First-principles data

## gamma-MoBi2O6
GGA-PBEsol results
density: 8.24 g/cc
experiment: density 8.26 g/cm³ (γ, koechlinite, pycnometry)

## RhZnTeO6 in P-31c, trigonal
HSE06 hybrid DFT results
optical dielectric constant: 6.00
n: 2.45
optical birefringence: 0.595
sub-gap reflectivity R: 0.176
αe: 14.9 Å³ per formula unit

## C12H15NO8S in P21, monoclinic
HSE06 hybrid DFT results
calculated VBM–CBM gap: 6.49 eV

## ScNiGa2 intermetallic in Cmcm, orthorhombic
r2SCAN meta-GGA results
average linear thermal expansion coefficient at 1000 K: 13.3 ×10⁻⁶ K⁻¹

## BaSnOTe in Pnma
HSE06 hybrid DFT results
optical dielectric constant: 8.92
n: 2.99
optical birefringence: 1.050
sub-gap reflectivity R: 0.248
αe: 19.3 Å³ per formula unit

## silver zinc indium sulfide AgZnInS3 in Cm, monoclinic
strained cells' levels (r2SCAN, without spin-orbit coupling) results
electron DP constant: 4.8 eV

## Ba3Ti3O6(BO3)2 in P-62m
HSE06 hybrid DFT results
calculated VBM–CBM gap: 3.77 eV

## Cmcm ScGe2(010) on P4/nmm CuMnAs(001)
r2SCAN+rVV10 results
interfacial work of separation: 3.29 J/m2
shortest interatomic distance across the interface: 2.48 Å
junction contact potential: 0.46 eV

## Zr2Ni21B6 in Fm-3m
r2SCAN meta-GGA results
Zr-site Vzz: 0.00 ×10²¹ V/m²
B-site Vzz: 0.25 ×10²¹ V/m²
B quadrupolar asymmetry parameter ηQ: 0.00
modulus of the boron nuclear quadrupole coupling e²Qq/h: 0.242 MHz
highest zero-field quadrupole resonance frequency of the B nuclei: 0.121 MHz

## potassium palladium sulfide K2Pd3S4 in Fddd, orthorhombic
r2SCAN meta-GGA results
distance between the nearest palladium and sulfur atoms: 2.35 Å
distance between the nearest potassium and sulfur atoms: 3.37 Å

## francium gold uranium telluride FrAuUTe3 in Cmcm, orthorhombic
r2SCAN+rVV10 results
⟨q_Bader⟩(Fr): 0.78 e
⟨q_Bader⟩(Au): -0.40 e
⟨q_Bader⟩(U): 1.78 e
⟨q_Bader⟩(Te): -0.72 e

## Na4Sc3InS8 in R-3m
r2SCAN meta-GGA results
formation energy: -1.78 eV per atom

## K2LiInBi2 intermetallic in Ibam, orthorhombic, 300 K
r2SCAN+rVV10 results
median mean free path of heat-carrying phonons: 28 nm
median speed of heat-carrying phonons: 1.3 km/s
κ-weighted median phonon relaxation time: 18 ps

## lanthanum nickel silicide LaNi5Si2 in Immm, orthorhombic
r2SCAN meta-GGA results
number of electrons in occupied 3p states per Si atom: 3.1
Si 3p-band center vs. EF (occupied states): -4.13 eV

## Li4Ca2MgSi2N6 in C2/m, Eu on Ca's site
r2SCAN with HSE06 band edges results
number of unpaired electrons in the +1 charge state: 6
number of unpaired electrons in the 0 charge state: 7
number of unpaired electrons in the -1 charge state: 8

## barium silver silicide BaAgSi2 in Cmcm, orthorhombic
r2SCAN meta-GGA results
stiffness matrix element C11: 89.3 GPa
stiffness matrix element C12: 40.0 GPa
stiffness matrix element C13: 34.0 GPa
stiffness matrix element C22: 125 GPa
stiffness matrix element C23: 43.2 GPa
stiffness matrix element C33: 102 GPa